Simulation summary

Q: What does r2SCAN give for IrCu3Al6 (P3m1)?
A: The single-crystal elastic constant C11 is 240 GPa, the single-crystal elastic constant C12 is 88.0 GPa, the single-crystal elastic constant C13 is 49.9 GPa, the single-crystal elastic constant C33 is 317 GPa, the single-crystal elastic constant C44 is 77.8 GPa and the single-crystal elastic constant C14 is 6.3 GPa.

Q: What does r²SCAN, with independent particles give for Ba11Mg8Bi14 (C2/m) (gap: HSE06, wavelength: 365, period: 100, width: 30, height: 150)?
A: The film refractive index at 365 nm is 2.81 and the imaginary refractive index k of the film at 365 nm is 2.58.

Q: What does r2SCAN give for Mn5B3 (No. 140)?
A: The vibrational Helmholtz energy A_vib at 50 K is 68 meV/atom, the vibrational Helmholtz energy A_vib at 100 K is 68 meV/atom, the vibrational Helmholtz energy A_vib at 200 K is 61 meV/atom, the vibrational Helmholtz energy A_vib at 298 K is 48 meV/atom, the vibrational Helmholtz energy A_vib at 600 K is -30 meV/atom and the vibrational Helmholtz energy A_vib at 1000 K is -189 meV/atom.

Q: What does r2SCAN give for Co5Zn2AlB2 (No. 127)?
A: The average Bader volume of Co is 12.1 Å³, the average Bader volume of Zn is 10.5 Å³, the average Bader volume of Al is 5.2 Å³ and the average Bader volume of B is 7.0 Å³.

Task: estimate the r2SCAN result for MnRuPtZn (No. 216).
Answer: single-crystal elastic constant C11 267 GPa, single-crystal elastic constant C12 164 GPa and single-crystal elastic constant C44 133 GPa

Q: What does r2SCAN give for Mg3AuAg2 (No. 123)?
A: The R(589 nm) is 77.14 %, the real part of the complex refractive index at 589 nm is 1.827, the extinction coefficient at 589 nm is 4.897, the real part of the complex refractive index at 193 nm is 0.715 and the extinction coefficient at 193 nm is 1.363.

Q: What does r²SCAN+rVV10 give for C7H8O2S (No. 2)?
A: The conduction-band effective mass is 3.30 m_0.

Q: What does r²SCAN with HSE06 band edges give for Cl on O's site in alpha-Zn2V2O7 (C2/c) (site 8f at 0.22 0.42 0.11)?
A: The unpaired electron number in the q = +1 state is 0.00 and the unpaired electron number in the q = 0 state is 1.

Task: estimate the r²SCAN+U result for AgCoO2 (No. 194) (at a temperature of 300 K).
Answer: κ-weighted median phonon group velocity for transport along the most conductive direction 3.7 km/s and median lifetime of phonons carrying heat along the best-conducting direction 18 ps

Q: What does CAM-B3LYP+SOC give for BeZn3Se4 (R3m)?
A: The volume per atom is 21.7 Å^3/atom.

Q: What does r²SCAN with spin–orbit coupling give for CB electrons in Hg3BeTe4 (No. 121) (remark: The undoped crystal's own electrons and holes change the coefficient by 10 μV/K or more up to 10¹⁸ per cm³ at 600 K and up to 10¹⁸ at 900 K, and the second set's often at heavier doping and lower temperature too. Those values hang on the gap, and on giving electrons and holes the same relaxation time. r2SCAN usually makes a gap too narrow. HSE06 gives these bands a gap of 0.60 eV)?
A: The Seebeck coefficient at 900 K and a carrier concentration of 1e+18 cm⁻³ is -140 μV K⁻¹ and the Seebeck coefficient at 900 K and a carrier concentration of 1e+19 cm⁻³ is -130 μV K⁻¹.

Task: estimate the r²SCAN+U result for Ni2Fe3Ti(PO4)6 (No. 146) (remark: metallic, and in good metals electrons carry most of the heat).
Answer: Pugh's ratio B/G 2.36, longitudinal acoustic velocity 7.70 km/s, shear-wave speed cs 4.01 km/s, mean sound velocity vm 4.48 km/s, θD 584 K and κL,min 1.7 W m-1 K-1

Task: estimate the r2SCAN result for Sr6Rh2Au (No. 162).
Answer: real part ε1 of the complex permittivity for 633 nm light -3.8 and dielectric loss factor ε″ at 633 nm wavelength 10

Q: What does HSE06 give for ordered In0.125Ga0.875N(0 0 1) surface (No. 8) (terminated by Ga2N2 over InGaN2, from the bulk band edges)?
A: The surface electron affinity is 3.98 eV.

Q: What does r2SCAN give for Pd8In2Al (No. 71)?
A: The 4d orbital population per Pd atom (occupied states) is 9.4, the DOS-weighted average of E − EF over occupied Pd 4d states is -2.73 eV, the 5s orbital population per In atom (occupied states) is 1.1, the DOS-weighted average of E − EF over occupied In 5s states is -6.20 eV, the 5p orbital population per In atom (occupied states) is 1.9 and the DOS-weighted average of E − EF over occupied In 5p states is -3.58 eV.

Task: estimate the PBEsol result for a Bi dopant on a Sb site in VSbO5 (No. 15) (on 1 of 4 sublattice sites).
Answer: calculated maximum gap around the Fermi energy 1.348 eV and calculated electronic gap between occupied and empty levels 1.348 eV

Q: What does r2SCAN give for Ca4MgTa3N8 (No. 166)?
A: The interband imaginary permittivity ε″ at 3 eV is 5.8 and the interband imaginary permittivity ε″ at 5 eV is 3.7.

Q: What does r2SCAN give for Sr3La4O9 (R3)?
A: The Psp is 17.3 μC/cm2, the upper bound on the polarization switching barrier is 6.3 meV/atom, the upper limit on the depth of the polar energy well is 6.3 meV/atom, the upper limit on the intrinsic ferroelectric switching field Esw is 4.8 MV/cm and the energy difference ΔE (non-polar reference minus polar structure) is 6.3 meV/atom.

Task: estimate the r²SCAN+rVV10 result for SrSb2F12 (No. 5).
Answer: rate of change of the band gap with pressure -64.8 meV/GPa, calculated volume deformation potential of the band gap aV 1.05 eV, calculated dE_g^dir/d ln V 0.90 eV and hydrostatic bulk modulus 16.3 GPa

Q: What does r2SCAN give for La13Sc3 (No. 38)?
A: The calculated band gap Eg is 0.00 eV.

Q: What does LDA (VWN) give for Y3AsTe2 (No. 164) (ε_biax = +0.75% in the (0001) plane)?
A: The density of states N(E) averaged over approximately EF ± 0.2 eV is 0.484 states/eV per atom.

Q: What does r²SCAN+U+rVV10 give for LiTlMnCl6 (No. 149)?
A: The volume per atom is 22.3 Å^3/atom.

Q: What does r²SCAN with spin–orbit coupling give for AcCdPO (No. 129)?
A: The spin splitting of the valence band is 0.00 meV, the spin-splitting parameter α of the valence band is 0.00 eV Å, the CB spin splitting is 0.00 meV and the spin-splitting coefficient αCB is 0.00 eV Å.

Q: What does r2SCAN give for Mg4Ru2GeSi (P-6m2)?
A: The unscreened Drude plasma frequency ħω_p is 5.17 eV, the minimum Drude plasma frequency over polarization directions is 3.16 eV, the first (lowest) plasmon energy is 16.79 eV, the quasi-static Q_LSPR (−ε1/ε2) at 633 nm is 0.31 and the total solar absorptance of an opaque surface is 45 %.

Q: What does r2SCAN give for Nb3W2Mo2 (R-3m)?
A: The unscreened Drude plasma frequency ħω_p is 6.97 eV, the minimum Drude plasma frequency over polarization directions is 6.68 eV, the first (lowest) plasmon energy is 10.92 eV, the quasi-static Q_LSPR (−ε1/ε2) at 633 nm is 0.17, the total solar absorptance of an opaque surface is 33 % and the T_lum (film thickness 10 nm) is 18 %.

Q: What does r2SCAN give for Na3Nd(BO3)2 (P21/c)?
A: The shortest B–O distance is 1.36 Å, the shortest Na–O distance is 2.23 Å and the shortest Nd–O distance is 2.38 Å.

Q: What does r2SCAN give for MgGaAlSnN4(1 1 0) surface (No. 114) (remark: may be polar)?
A: The surface energy per unit area is 1.96 J/m2.

Q: What does r2SCAN give for Y5Al3C4 (No. 127)?
A: The highest phonon energy ħω_max is 74 meV.

Task: estimate the r2SCAN result for Hg2F5 (No. 2).
Answer: effective mass of electrons at an angle of 12° to [1−10] 3.0 m_0, effective mass of electrons at an angle of 12° to [111] 8.5 m_0 and effective mass of electrons at an angle of 14° to [10−1] 38 m_0

Task: estimate the r²SCAN+rVV10 result for FrRbTe2 (No. 62).
Answer: 4p orbital population per Rb atom (occupied states) 6.0, mean energy of the filled rubidium 4p states measured from the valence band edge -11.19 eV, 5s orbital population per Te atom (occupied states) 1.8, mean energy of the filled tellurium 5s states measured from the valence band edge -10.14 eV, 5p orbital population per Te atom (occupied states) 4.8 and mean energy of the filled tellurium 5p states measured from the valence band edge -1.44 eV

Q: What does r2SCAN give for BaZnSi (No. 194)?
A: The ratio of absorption cross-section to particle volume for a small sphere suspended in water at wavelengths of 400 to 700 nm is 13 μm²/μm³ and the ratio of absorption cross-section to particle volume for a small sphere suspended in water at wavelengths of 700 to 1350 nm is 4.8 μm²/μm³.

Q: What does r²SCAN+rVV10 with HSE06 band edges give for a N dopant on a P site in Ba3SnP3 (No. 14) (on the 4e position, fractional coordinates 0.34, 0.03, 0.08) (remark: further charges may be stable)?
A: The (0/2-) level relative to the valence band maximum is 0.96 eV and the (0/2-) level's depth below the conduction band minimum is 0.41 eV.